Compound  Space group  Case  Method  Result
Mg$_2$PBr  -  nanosheet  RPBE  wavenumber of the lowest-lying optical phonon at the Brillouin zone centre (negative if imaginary) 55.97 cm-1
titanium molybdenum nitride TiMoN  I4$_1$md  -  PET-OMat-S (machine-learned potential)  wavenumber of the lowest-lying optical phonon at the Brillouin zone centre (negative if imaginary) 121.3 cm-1
YBi$_2$O$_4$Cl  P4/mmm  -  hybrid DFT (HSE06)  calculated minimum direct band gap 2.74 eV
cesium magnesium germanide Cs$_2$MgGe$_4$  F-43m  -  the learned potential PET-MAD, at its own relaxed structure and not DFT's  MLIP-relaxed volume 32.29 Å³/atom; formation energy from a machine learning potential at its own optimized geometries -0.253 eV/atom; MLIP energy above competing phases (MLIP-relaxed structures) 28 meV per atom
Sb$_3$AsS$_6$  Pmc2$_1$  -  r2SCAN+D4  magnetic moment 0.00 μB/atom
Ni9O10  P2/m  -  r2SCAN+U  ρ 6.35 g/cm^3
sodium tin oxide Na$_2$SnO$_2$  Pbcn  -  r2SCAN+rVV10  ρ 4.07 g/cm^3; energy relative to competing phases 20 meV per atom; crystal binding energy relative to isolated atoms 3.91 eV/atom
LiSbS2  C2/c  -  vdW-DF-cx  ρ 4.01 g/cm^3; energy relative to competing phases -21 meV per atom; total DOS at the Fermi energy 0.03 per eV per atom